DFT results

a search for surface states (r2SCAN) run on pyrochlore Pt2Nd2O7 (remark: may differ on a face or cut of like energy; 4f levels left out) finished: theoretical total in-gap energy width of surface states = 1.41 eV